DFT results

Crystal  Symmetry  System  Theory  Result
CsO  No. 71  (001) biaxial strain, ε = +2.4%  r2SCAN  longest distance from O to its first shell of neighbours 1.513 Å; strain normal to the (001) plane -1.115 %
SiO₂  No. 9  external pressure of 6 GPa  r2SCAN  longest distance from O to its first shell of neighbours 1.620 Å; change in volume -16.99 %